Computed values

magnesium chromium tin selenide (MgCr$_{2}$SnSe$_{6}$) in R3, no. 146; r2SCAN (remark: without LO-TO splitting); maximum zone-center phonon frequency (no LO-TO splitting): 268 cm⁻¹